Calculated properties

Calculations on La7Pd2Zn (P4/mbm) with r2SCAN yield a mean Bader basin volume (La) of 30.4 Å³, a mean Bader basin volume (Pd) of 31.4 Å³ and a mean Bader basin volume (Zn) of 32.3 Å³.

Calculations on HfVSn (P4/nmm) with r2SCAN yield a mean Bader basin volume (Hf) of 17.1 Å³, a mean Bader basin volume (V) of 14.1 Å³ and a mean Bader basin volume (Sn) of 27.3 Å³.

Calculations on CaCu2Al10 (Fmmm) with r2SCAN yield a mean Bader basin volume (Ca) of 14.0 Å³, a mean Bader basin volume (Cu) of 18.8 Å³ and a mean Bader basin volume (Al) of 16.3 Å³.

Calculations on RbY(SeO4)2 (P-3m1) with r2SCAN yield a mean Bader basin volume (Rb) of 27.1 Å³, a mean Bader basin volume (Y) of 12.6 Å³, a mean Bader basin volume (Se) of 8.5 Å³ and a mean Bader basin volume (O) of 18.7 Å³.

Calculations on Ti2Pd6Au (C2/m) with r2SCAN yield a mean Bader basin volume (Ti) of 9.7 Å³, a mean Bader basin volume (Pd) of 16.4 Å³ and a mean Bader basin volume (Au) of 18.8 Å³.

Calculations on Re6IrPd (P-6m2) with r2SCAN yield a mean Bader basin volume (Re) of 14.2 Å³, a mean Bader basin volume (Ir) of 16.5 Å³ and a mean Bader basin volume (Pd) of 14.5 Å³.

With r2SCAN, we obtain for NiV2S4 (C2/m) a mean Bader basin volume (Ni) of 10.2 Å³, a mean Bader basin volume (V) of 9.3 Å³ and a mean Bader basin volume (S) of 20.9 Å³.

Calculations on CsCl-type YRh with r2SCAN yield a mean Bader basin volume (Y) of 14.5 Å³ and a mean Bader basin volume (Rh) of 25.4 Å³.

Calculations on SrPdSi (P2_1/c) with r2SCAN yield a mean Bader basin volume (Sr) of 19.7 Å³, a mean Bader basin volume (Pd) of 26.0 Å³ and a mean Bader basin volume (Si) of 23.4 Å³.

Calculations on Co5Ni4Ir (P1) with r2SCAN yield a mean Bader basin volume (Co) of 10.3 Å³, a mean Bader basin volume (Ni) of 10.7 Å³ and a mean Bader basin volume (Ir) of 16.2 Å³.

With r2SCAN+rVV10, we obtain for TiTaSe4 (P2/m) a mean Bader basin volume (Ti) of 9.6 Å³, a mean Bader basin volume (Ta) of 13.3 Å³ and a mean Bader basin volume (Se) of 27.5 Å³.

Calculations on CeIr2Ge2 (P4/nmm) with r2SCAN yield a mean Bader basin volume (Ce) of 19.4 Å³, a mean Bader basin volume (Ir) of 21.7 Å³ and a mean Bader basin volume (Ge) of 14.2 Å³.

With r2SCAN+U, we obtain for Tl3CuCd2F9 (C2/m) a mean Bader basin volume (Tl) of 26.7 Å³, a mean Bader basin volume (Cu) of 8.6 Å³, a mean Bader basin volume (Cd) of 13.5 Å³ and a mean Bader basin volume (F) of 13.6 Å³.

With r2SCAN, we obtain for Pd4Cu2B (C2/m) a mean Bader basin volume (Pd) of 15.5 Å³, a mean Bader basin volume (Cu) of 12.4 Å³ and a mean Bader basin volume (B) of 5.6 Å³.

Calculations on Sc3FeB7 (Cmcm) with r2SCAN yield a mean Bader basin volume (Sc) of 9.7 Å³, a mean Bader basin volume (Fe) of 9.6 Å³ and a mean Bader basin volume (B) of 9.7 Å³.

With r2SCAN, we obtain for NbWMo2 (Immm) a mean Bader basin volume (Nb) of 14.1 Å³, a mean Bader basin volume (W) of 18.1 Å³ and a mean Bader basin volume (Mo) of 16.4 Å³.

Calculations on SrPd2Al9 (I4_1/amd) with r2SCAN yield a mean Bader basin volume (Sr) of 18.6 Å³, a mean Bader basin volume (Pd) of 28.9 Å³ and a mean Bader basin volume (Al) of 14.7 Å³.

With r2SCAN+rVV10, we obtain for C12H9ClN2O4 (P-1) a mean Bader basin volume (C) of 9.9 Å³, a mean Bader basin volume (H) of 5.5 Å³, a mean Bader basin volume (O) of 16.7 Å³, a mean Bader basin volume (N) of 14.3 Å³ and a mean Bader basin volume (Cl) of 5.5 Å³.

With r2SCAN, we obtain for BaSrTcO4 (I4mm) a mean Bader basin volume (Ba) of 22.2 Å³, a mean Bader basin volume (Sr) of 17.1 Å³, a mean Bader basin volume (Tc) of 10.2 Å³ and a mean Bader basin volume (O) of 13.4 Å³.

With r2SCAN, we obtain for Mg3RhPt2 (P-3m1) a mean Bader basin volume (Mg) of 5.0 Å³, a mean Bader basin volume (Rh) of 22.9 Å³ and a mean Bader basin volume (Pt) of 26.3 Å³.

Calculations on SrPt2AlGe (P4/nmm) with r2SCAN yield a mean Bader basin volume (Sr) of 17.5 Å³, a mean Bader basin volume (Pt) of 28.1 Å³, a mean Bader basin volume (Al) of 7.8 Å³ and a mean Bader basin volume (Ge) of 16.6 Å³.

With r2SCAN, we obtain for Ir2B3 (C2/m) a mean Bader basin volume (Ir) of 16.0 Å³ and a mean Bader basin volume (B) of 6.1 Å³.

With r2SCAN, we obtain for SrCaAgZn (Amm2) a mean Bader basin volume (Sr) of 22.9 Å³, a mean Bader basin volume (Ca) of 18.1 Å³, a mean Bader basin volume (Ag) of 39.3 Å³ and a mean Bader basin volume (Zn) of 36.2 Å³.

With r2SCAN+rVV10, we obtain for C5H6N6 (P2/c) a mean Bader basin volume (C) of 8.3 Å³, a mean Bader basin volume (H) of 5.5 Å³ and a mean Bader basin volume (N) of 13.9 Å³.